First-principles data

Q: What does r2SCAN give for CaMn3P2 (space group C2/m) (remark: metallic, and in good metals electrons carry most of the heat)?
A: The K/μ is 1.45, the speed of longitudinal sound waves is 4.92 km/s, the shear wave velocity is 2.95 km/s, the Debye velocity is 3.26 km/s, the Debye temp. is 373 K and the lower limit of lattice thermal conductivity is 0.89 W/(m K).

Q: What does r2SCAN give for Ba2Sc2O5 (space group Pnma)?
A: The K/μ is 2.11, the speed of longitudinal sound waves is 5.91 km/s, the shear wave velocity is 3.18 km/s, the Debye velocity is 3.55 km/s, the Debye temp. is 417 K and the lower limit of lattice thermal conductivity is 1.1 W/(m K).

Q: What does r²SCAN+rVV10 give for BaGaAlTe4 (space group P4/nbm)?
A: The K/μ is 1.69, the speed of longitudinal sound waves is 3.04 km/s, the shear wave velocity is 1.75 km/s, the Debye velocity is 1.94 km/s, the Debye temp. is 177 K and the lower limit of lattice thermal conductivity is 0.34 W/(m K).

Task: estimate the r2SCAN result for IrSi3P3 (space group P1).
Answer: K/μ 1.41, speed of longitudinal sound waves 7.35 km/s, shear wave velocity 4.44 km/s, Debye velocity 4.91 km/s, Debye temp. 572 K and lower limit of lattice thermal conductivity 1.4 W/(m K)

Q: What does r2SCAN give for Pd6Cu5Ga (space group Cmmm) (remark: metallic, and in good metals electrons carry most of the heat)?
A: The K/μ is 3.09, the speed of longitudinal sound waves is 4.84 km/s, the shear wave velocity is 2.30 km/s, the Debye velocity is 2.59 km/s, the Debye temp. is 325 K and the lower limit of lattice thermal conductivity is 0.93 W/(m K).

Q: What does r2SCAN give for ordered Ta1.5Nb1.5Pt (space group R32) (remark: metallic, and in good metals electrons carry most of the heat)?
A: The K/μ is 2.28, the speed of longitudinal sound waves is 4.97 km/s, the shear wave velocity is 2.62 km/s, the Debye velocity is 2.93 km/s, the Debye temp. is 337 K and the lower limit of lattice thermal conductivity is 0.85 W/(m K).

Task: estimate the r2SCAN result for CaIn4 (space group Imma) (remark: metallic, and in good metals electrons carry most of the heat).
Answer: K/μ 4.49, speed of longitudinal sound waves 2.93 km/s, shear wave velocity 1.22 km/s, Debye velocity 1.37 km/s, Debye temp. 138 K and lower limit of lattice thermal conductivity 0.34 W/(m K)

Task: estimate the r²SCAN+rVV10 result for C8H6O2N2S4 (space group P-1).
Answer: K/μ 2.35, speed of longitudinal sound waves 3.52 km/s, shear wave velocity 1.83 km/s, Debye velocity 2.05 km/s, Debye temp. 267 K and lower limit of lattice thermal conductivity 0.76 W/(m K)

Task: estimate the r2SCAN result for La5CrPb3 (space group P-62m) (remark: metallic, and in good metals electrons carry most of the heat).
Answer: K/μ 3.21, speed of longitudinal sound waves 2.95 km/s, shear wave velocity 1.38 km/s, Debye velocity 1.56 km/s, Debye temp. 145 K and lower limit of lattice thermal conductivity 0.31 W/(m K)

Q: What does r2SCAN give for FeGeS (space group P21/c)?
A: The K/μ is 1.20, the speed of longitudinal sound waves is 6.85 km/s, the shear wave velocity is 4.30 km/s, the Debye velocity is 4.74 km/s, the Debye temp. is 585 K and the lower limit of lattice thermal conductivity is 1.5 W/(m K).

Task: estimate the r²SCAN+U result for CuCr3(PO4)4 (space group Pm).
Answer: K/μ 1.27, speed of longitudinal sound waves 6.65 km/s, shear wave velocity 4.12 km/s, Debye velocity 4.55 km/s, Debye temp. 615 K and lower limit of lattice thermal conductivity 1.7 W/(m K)

Task: estimate the r2SCAN result for holmium aluminum borate (space group R32).
Answer: K/μ 2.24, speed of longitudinal sound waves 8.61 km/s, shear wave velocity 4.55 km/s, Debye velocity 5.09 km/s, Debye temp. 730 K and lower limit of lattice thermal conductivity 2.3 W/(m K)